Computed values

crystal; space group; system; method; remark; result; measured
La₂ScInO₆; C2/m; -; G0W0+BSE; doubtful; "ground-state direct-exciton binding energy 0.495 eV; lowest optically allowed excitonic transition energy 5.577 eV; RI at 589 nm (incl. excitons) 2.178"; -
Cs₂ThI₆; P3̄m1; -; HSE06+BSE; doubtful; "ground-state direct-exciton binding energy 1.085 eV; lowest optically allowed excitonic transition energy 3.057 eV; RI at 589 nm (incl. excitons) 2.218"; -
Si₂H₂Cl₄; P2₁/c; at 2 GPa; HSE06+BSE; -; "ground-state direct-exciton binding energy 1.368 eV; lowest optically allowed excitonic transition energy 4.338 eV; RI at 589 nm (incl. excitons) 1.936"; -
Ca₃Al₃Sn₂VO₁₄; P321; -; HSE06+BSE; -; "ground-state direct-exciton binding energy 1.367 eV; lowest optically allowed excitonic transition energy 1.935 eV"; -
CsKI₂O₆; Pm; -; HSE06+BSE; -; "ground-state direct-exciton binding energy 0.778 eV; lowest optically allowed excitonic transition energy 3.433 eV; energy at which optical absorption first reaches 10 per micrometre 3.379 eV; reflectivity at 589 nm 10.46 %; refractive index at 589 nm 1.956"; -
Xe; P6₃/mmc; -; HSE06+BSE; -; "ground-state direct-exciton binding energy 1.514 eV; lowest optically allowed excitonic transition energy 5.869 eV; RI at 589 nm (incl. excitons) 1.574"; Xe (solid, Fm-3m): exciton binding energy = 1 eV (Γ(3/2) exciton series, VUV absorption exciton series), refractive index = 1.49 (at 488 nm, 60 K)
MoZnInF6; P312; -; G0W0+BSE; -; ground-state direct-exciton binding energy 3.936 eV; -
Cl; Pbca; -; HSE06+BSE; -; ground-state direct-exciton binding energy 1.587 eV; -